According to r2SCAN+rVV10, YbCl<sub>2</sub> (Pnnm) has a conventional cell volume (6 atoms) of 162.2 Å³ and a volume per atom of 27.03 Å³.